Calculated properties

Task: estimate the the study of adsorption in HSE06 (starting from r2SCAN's structures) result for the (10-14) face of La2MgVO6 [R-3].
Answer: ΔE_ads(CO) at the HSE06 level -0.27 eV